Calculated properties

scheelite-type PbMoO<sub>4</sub>, holes / r2SCAN with spin–orbit coupling / S at carrier concentration 1e+18 cm⁻³ and T = 900 K 796 μV K⁻¹ / S at carrier concentration 1e+19 cm⁻³ and T = 900 K 597 μV K⁻¹ / S at carrier concentration 1e+20 cm⁻³ and T = 900 K 399 μV K⁻¹ / S at carrier concentration 1e+21 cm⁻³ and T = 900 K 200 μV K⁻¹
Sr<sub>2</sub>Ti<sub>3</sub>O<sub>8</sub> [C2/m, no. 12], holes / r2SCAN with spin–orbit coupling / S at carrier concentration 1e+18 cm⁻³ and T = 900 K 840 μV K⁻¹ / S at carrier concentration 1e+19 cm⁻³ and T = 900 K 642 μV K⁻¹ / S at carrier concentration 1e+20 cm⁻³ and T = 900 K 444 μV K⁻¹ / S at carrier concentration 1e+21 cm⁻³ and T = 900 K 250 μV K⁻¹
K<sub>2</sub>CuNbSe<sub>4</sub> [Fddd, no. 70], electrons / r2SCAN with spin–orbit coupling / S at carrier concentration 1e+18 cm⁻³ and T = 900 K -731 μV K⁻¹ / S at carrier concentration 1e+19 cm⁻³ and T = 900 K -533 μV K⁻¹ / S at carrier concentration 1e+20 cm⁻³ and T = 900 K -335 μV K⁻¹ / S at carrier concentration 1e+21 cm⁻³ and T = 900 K -144 μV K⁻¹
Mg<sub>2</sub>(BO<sub>3</sub>)F [Pnma, no. 62], electrons / HSE06 with spin–orbit coupling / S at carrier concentration 1e+18 cm⁻³ and T = 900 K -541 μV K⁻¹ / S at carrier concentration 1e+19 cm⁻³ and T = 900 K -344 μV K⁻¹ / S at carrier concentration 1e+20 cm⁻³ and T = 900 K -162 μV K⁻¹
LiSrAs [Pnma], holes / r2SCAN with spin–orbit coupling / S at carrier concentration 1e+18 cm⁻³ and T = 900 K 610 μV K⁻¹ / S at carrier concentration 1e+19 cm⁻³ and T = 900 K 413 μV K⁻¹ / S at carrier concentration 1e+20 cm⁻³ and T = 900 K 230 μV K⁻¹ / S at carrier concentration 1e+21 cm⁻³ and T = 900 K 98 μV K⁻¹
cubic ZrP<sub>2</sub>O<sub>7</sub> [Pa-3, no. 205], holes / HSE06 with spin–orbit coupling (remark: The holes are so heavy that they may hop rather than move in bands, which the calculation assumes) / S at carrier concentration 1e+18 cm⁻³ and T = 900 K 859 μV K⁻¹ / S at carrier concentration 1e+19 cm⁻³ and T = 900 K 660 μV K⁻¹ / S at carrier concentration 1e+20 cm⁻³ and T = 900 K 462 μV K⁻¹ / S at carrier concentration 1e+21 cm⁻³ and T = 900 K 265 μV K⁻¹
Ca<sub>3</sub>Zr<sub>2</sub>O<sub>7</sub> [Cmcm, no. 63], holes / r2SCAN with spin–orbit coupling / S at carrier concentration 1e+18 cm⁻³ and T = 900 K 833 μV K⁻¹ / S at carrier concentration 1e+19 cm⁻³ and T = 900 K 635 μV K⁻¹ / S at carrier concentration 1e+20 cm⁻³ and T = 900 K 437 μV K⁻¹ / S at carrier concentration 1e+21 cm⁻³ and T = 900 K 242 μV K⁻¹
TlCdCl<sub>3</sub> [Pnma, no. 62], electrons / r2SCAN with spin–orbit coupling / S at carrier concentration 1e+18 cm⁻³ and T = 900 K -641 μV K⁻¹ / S at carrier concentration 1e+19 cm⁻³ and T = 900 K -443 μV K⁻¹ / S at carrier concentration 1e+20 cm⁻³ and T = 900 K -245 μV K⁻¹ / S at carrier concentration 1e+21 cm⁻³ and T = 900 K -78 μV K⁻¹
AuCdSb [F-43m], electrons / r2SCAN with spin–orbit coupling (remark: The undoped crystal's own electrons and holes change the coefficient by 10 μV/K or more up to 10²¹ per cm³ at 300 K, up to 10²¹ at 600 K and up to 10²¹ at 900 K, and the second set's often at heavier doping and lower temperature too. Those values, of which some even have their sign reversed, hang on the overlap, and on giving electrons and holes the same relaxation time. r2SCAN can close a real gap. HSE06 gives these bands no gap) / S at carrier concentration 1e+18 cm⁻³ and T = 900 K 1 μV K⁻¹ / S at carrier concentration 1e+19 cm⁻³ and T = 900 K 1 μV K⁻¹ / S at carrier concentration 1e+20 cm⁻³ and T = 900 K 1 μV K⁻¹ / S at carrier concentration 1e+21 cm⁻³ and T = 900 K -4 μV K⁻¹
Ca<sub>6</sub>Si<sub>2</sub>O [Fm-3m, no. 225], holes / HSE06 with spin–orbit coupling / S at carrier concentration 1e+18 cm⁻³ and T = 900 K -276 μV K⁻¹ / S at carrier concentration 1e+19 cm⁻³ and T = 900 K 305 μV K⁻¹ / S at carrier concentration 1e+20 cm⁻³ and T = 900 K 393 μV K⁻¹ / S at carrier concentration 1e+21 cm⁻³ and T = 900 K 204 μV K⁻¹
stannite Cu<sub>2</sub>ZnGeSe<sub>4</sub>, electrons / HSE06 with spin–orbit coupling / S at carrier concentration 1e+18 cm⁻³ and T = 900 K -415 μV K⁻¹ / S at carrier concentration 1e+19 cm⁻³ and T = 900 K -270 μV K⁻¹ / S at carrier concentration 1e+20 cm⁻³ and T = 900 K -151 μV K⁻¹
AgCuAl<sub>2</sub>Te<sub>4</sub> [I-4, no. 82], holes / HSE06 with spin–orbit coupling / S at carrier concentration 1e+18 cm⁻³ and T = 900 K 637 μV K⁻¹ / S at carrier concentration 1e+19 cm⁻³ and T = 900 K 440 μV K⁻¹ / S at carrier concentration 1e+20 cm⁻³ and T = 900 K 251 μV K⁻¹ / S at carrier concentration 1e+21 cm⁻³ and T = 900 K 102 μV K⁻¹
GaOF [P41212], holes / HSE06 with spin–orbit coupling / S at carrier concentration 1e+18 cm⁻³ and T = 900 K 820 μV K⁻¹ / S at carrier concentration 1e+19 cm⁻³ and T = 900 K 622 μV K⁻¹ / S at carrier concentration 1e+20 cm⁻³ and T = 900 K 424 μV K⁻¹ / S at carrier concentration 1e+21 cm⁻³ and T = 900 K 231 μV K⁻¹
Sr<sub>2</sub>MoO<sub>5</sub> [P1, no. 1], holes / r2SCAN with spin–orbit coupling (remark: The holes are so heavy that they may hop rather than move in bands, which the calculation assumes) / S at carrier concentration 1e+18 cm⁻³ and T = 900 K 856 μV K⁻¹ / S at carrier concentration 1e+19 cm⁻³ and T = 900 K 657 μV K⁻¹ / S at carrier concentration 1e+20 cm⁻³ and T = 900 K 459 μV K⁻¹ / S at carrier concentration 1e+21 cm⁻³ and T = 900 K 260 μV K⁻¹
Ca<sub>2</sub>CdAs<sub>2</sub> [Cmc2<sub>1</sub>, no. 36], electrons / r2SCAN with spin–orbit coupling / S at carrier concentration 1e+18 cm⁻³ and T = 900 K -610 μV K⁻¹ / S at carrier concentration 1e+19 cm⁻³ and T = 900 K -415 μV K⁻¹ / S at carrier concentration 1e+20 cm⁻³ and T = 900 K -239 μV K⁻¹ / S at carrier concentration 1e+21 cm⁻³ and T = 900 K -103 μV K⁻¹
Y<sub>3</sub>BiO<sub>3</sub> [C2/m, no. 12], holes / HSE06 with spin–orbit coupling / S at carrier concentration 1e+18 cm⁻³ and T = 900 K 404 μV K⁻¹ / S at carrier concentration 1e+19 cm⁻³ and T = 900 K 409 μV K⁻¹ / S at carrier concentration 1e+20 cm⁻³ and T = 900 K 248 μV K⁻¹ / S at carrier concentration 1e+21 cm⁻³ and T = 900 K 70 μV K⁻¹
In2Te2S [C2/m], holes / r2SCAN with spin–orbit coupling / S at carrier concentration 1e+18 cm⁻³ and T = 900 K 647 μV K⁻¹ / S at carrier concentration 1e+19 cm⁻³ and T = 900 K 450 μV K⁻¹ / S at carrier concentration 1e+20 cm⁻³ and T = 900 K 258 μV K⁻¹ / S at carrier concentration 1e+21 cm⁻³ and T = 900 K 101 μV K⁻¹
MgAu<sub>2</sub>O<sub>4</sub> [I4<sub>1</sub>/a, no. 88], electrons / HSE06 with spin–orbit coupling / S at carrier concentration 1e+18 cm⁻³ and T = 900 K -794 μV K⁻¹ / S at carrier concentration 1e+19 cm⁻³ and T = 900 K -596 μV K⁻¹ / S at carrier concentration 1e+20 cm⁻³ and T = 900 K -398 μV K⁻¹ / S at carrier concentration 1e+21 cm⁻³ and T = 900 K -202 μV K⁻¹
Nb<sub>2</sub>Co<sub>2</sub>GaSb [I-42d, no. 122], holes / r2SCAN with spin–orbit coupling (remark: The undoped crystal's own electrons and holes change the coefficient by 10 μV/K or more up to 10¹⁹ per cm³ at 900 K, and the second set's often at heavier doping and lower temperature too. Those values hang on the gap, and on giving electrons and holes the same relaxation time. HSE06 gives these bands a gap of 1.22 eV) / S at carrier concentration 1e+18 cm⁻³ and T = 900 K 292 μV K⁻¹ / S at carrier concentration 1e+19 cm⁻³ and T = 900 K 570 μV K⁻¹ / S at carrier concentration 1e+20 cm⁻³ and T = 900 K 390 μV K⁻¹ / S at carrier concentration 1e+21 cm⁻³ and T = 900 K 218 μV K⁻¹
YCuSeS [P3m1, no. 156], holes / r2SCAN with spin–orbit coupling / S at carrier concentration 1e+18 cm⁻³ and T = 900 K 697 μV K⁻¹ / S at carrier concentration 1e+19 cm⁻³ and T = 900 K 502 μV K⁻¹ / S at carrier concentration 1e+20 cm⁻³ and T = 900 K 310 μV K⁻¹ / S at carrier concentration 1e+21 cm⁻³ and T = 900 K 147 μV K⁻¹
SrAu<sub>2</sub>O<sub>4</sub> [I4<sub>1</sub>/a, no. 88], electrons / r2SCAN with spin–orbit coupling / S at carrier concentration 1e+18 cm⁻³ and T = 900 K -766 μV K⁻¹ / S at carrier concentration 1e+19 cm⁻³ and T = 900 K -568 μV K⁻¹ / S at carrier concentration 1e+20 cm⁻³ and T = 900 K -369 μV K⁻¹ / S at carrier concentration 1e+21 cm⁻³ and T = 900 K -171 μV K⁻¹
Ca<sub>3</sub>Ga<sub>2</sub>As<sub>4</sub> [Pnnm, no. 58], electrons / r2SCAN with spin–orbit coupling (remark: The undoped crystal's own electrons and holes change the coefficient by 10 μV/K or more up to 10¹⁹ per cm³ at 900 K, and the second set's often at heavier doping and lower temperature too. Those values hang on the gap, and on giving electrons and holes the same relaxation time. r2SCAN usually makes a gap too narrow. HSE06 gives these bands a gap of 0.77 eV) / S at carrier concentration 1e+18 cm⁻³ and T = 900 K -283 μV K⁻¹ / S at carrier concentration 1e+19 cm⁻³ and T = 900 K -385 μV K⁻¹ / S at carrier concentration 1e+20 cm⁻³ and T = 900 K -218 μV K⁻¹ / S at carrier concentration 1e+21 cm⁻³ and T = 900 K -52 μV K⁻¹
Ag3AsO4 [P-43n], holes / HSE06 with spin–orbit coupling / S at carrier concentration 1e+18 cm⁻³ and T = 900 K 730 μV K⁻¹ / S at carrier concentration 1e+19 cm⁻³ and T = 900 K 592 μV K⁻¹ / S at carrier concentration 1e+20 cm⁻³ and T = 900 K 394 μV K⁻¹ / S at carrier concentration 1e+21 cm⁻³ and T = 900 K 199 μV K⁻¹
ScB<sub>3</sub>O<sub>6</sub> [C2, no. 5], electrons / HSE06 with spin–orbit coupling / S at carrier concentration 1e+18 cm⁻³ and T = 900 K -756 μV K⁻¹ / S at carrier concentration 1e+19 cm⁻³ and T = 900 K -558 μV K⁻¹ / S at carrier concentration 1e+20 cm⁻³ and T = 900 K -360 μV K⁻¹ / S at carrier concentration 1e+21 cm⁻³ and T = 900 K -167 μV K⁻¹
wolframite-type InVO4 [P2/c], electrons / r2SCAN with spin–orbit coupling / S at carrier concentration 1e+18 cm⁻³ and T = 900 K -788 μV K⁻¹ / S at carrier concentration 1e+19 cm⁻³ and T = 900 K -590 μV K⁻¹ / S at carrier concentration 1e+20 cm⁻³ and T = 900 K -392 μV K⁻¹ / S at carrier concentration 1e+21 cm⁻³ and T = 900 K -199 μV K⁻¹
LaCuW<sub>2</sub>O<sub>8</sub> [P-1, no. 2], holes / r2SCAN with spin–orbit coupling (remark: The undoped crystal's own electrons and holes change the coefficient by 10 μV/K or more up to 10¹⁸ per cm³ at 900 K, and the second set's often at heavier doping and lower temperature too. Those values hang on the gap, and on giving electrons and holes the same relaxation time. r2SCAN usually makes a gap too narrow. HSE06 gives these bands a gap of 2.63 eV) / S at carrier concentration 1e+18 cm⁻³ and T = 900 K 758 μV K⁻¹ / S at carrier concentration 1e+19 cm⁻³ and T = 900 K 582 μV K⁻¹ / S at carrier concentration 1e+20 cm⁻³ and T = 900 K 384 μV K⁻¹ / S at carrier concentration 1e+21 cm⁻³ and T = 900 K 183 μV K⁻¹
Aurivillius-phase SrBi<sub>2</sub>Ta<sub>2</sub>O<sub>9</sub> [Cmc2<sub>1</sub>, no. 36], electrons / r2SCAN with spin–orbit coupling / S at carrier concentration 1e+18 cm⁻³ and T = 900 K -624 μV K⁻¹ / S at carrier concentration 1e+19 cm⁻³ and T = 900 K -426 μV K⁻¹ / S at carrier concentration 1e+20 cm⁻³ and T = 900 K -233 μV K⁻¹ / S at carrier concentration 1e+21 cm⁻³ and T = 900 K -84 μV K⁻¹
Nb<sub>2</sub>C [P-3m1, no. 164], electrons / r2SCAN with spin–orbit coupling (remark: The undoped crystal's own electrons and holes change the coefficient by 10 μV/K or more up to 10²¹ per cm³ at 300 K, up to 10²¹ at 600 K and up to 10²¹ at 900 K, and the second set's often at heavier doping and lower temperature too. Those values hang on the overlap, and on giving electrons and holes the same relaxation time. r2SCAN can close a real gap. HSE06 gives these bands no gap) / S at carrier concentration 1e+18 cm⁻³ and T = 900 K -42 μV K⁻¹ / S at carrier concentration 1e+19 cm⁻³ and T = 900 K -42 μV K⁻¹ / S at carrier concentration 1e+20 cm⁻³ and T = 900 K -42 μV K⁻¹ / S at carrier concentration 1e+21 cm⁻³ and T = 900 K -48 μV K⁻¹
ZnSnAs<sub>2</sub> [R3m, no. 160], holes / HSE06 with spin–orbit coupling / S at carrier concentration 1e+18 cm⁻³ and T = 900 K -63 μV K⁻¹ / S at carrier concentration 1e+19 cm⁻³ and T = 900 K 6 μV K⁻¹ / S at carrier concentration 1e+20 cm⁻³ and T = 900 K 176 μV K⁻¹ / S at carrier concentration 1e+21 cm⁻³ and T = 900 K 77 μV K⁻¹
InAsS [P2<sub>1</sub>/m, no. 11], electrons / r2SCAN with spin–orbit coupling (remark: The undoped crystal's own electrons and holes change the coefficient by 10 μV/K or more up to 10²⁰ per cm³ at 300 K, up to 10²⁰ at 600 K and up to 10²¹ at 900 K, and the second set's often at heavier doping and lower temperature too. Those values hang on the overlap, and on giving electrons and holes the same relaxation time. r2SCAN can close a real gap. HSE06 gives these bands no gap) / S at carrier concentration 1e+19 cm⁻³ and T = 900 K -18 μV K⁻¹ / S at carrier concentration 1e+20 cm⁻³ and T = 900 K -37 μV K⁻¹ / S at carrier concentration 1e+21 cm⁻³ and T = 900 K -98 μV K⁻¹
orthorhombic BaGeO<sub>3</sub>, holes / r2SCAN with spin–orbit coupling (remark: The holes are so heavy that they may hop rather than move in bands, which the calculation assumes) / S at carrier concentration 1e+18 cm⁻³ and T = 900 K 880 μV K⁻¹ / S at carrier concentration 1e+19 cm⁻³ and T = 900 K 682 μV K⁻¹ / S at carrier concentration 1e+20 cm⁻³ and T = 900 K 483 μV K⁻¹ / S at carrier concentration 1e+21 cm⁻³ and T = 900 K 285 μV K⁻¹
BiTeSe [C2/m, no. 12], holes / HSE06 with spin–orbit coupling / S at carrier concentration 1e+18 cm⁻³ and T = 900 K 91 μV K⁻¹ / S at carrier concentration 1e+19 cm⁻³ and T = 900 K 214 μV K⁻¹ / S at carrier concentration 1e+20 cm⁻³ and T = 900 K 243 μV K⁻¹ / S at carrier concentration 1e+21 cm⁻³ and T = 900 K 100 μV K⁻¹